Computed values

r2SCAN+rVV10 gives InSb3Te6 (space group P2_1/m, No. 11) a ratio of bulk to shear moduli (K/G) of 3.32, a longitudinal elastic wave velocity (vl) of 2.41 km/s, a transverse acoustic velocity of 1.12 km/s, a vm of 1.26 km/s, a characteristic Debye temperature Θ of 115 K and a minimum phonon thermal conductivity of 0.25 W/m·K.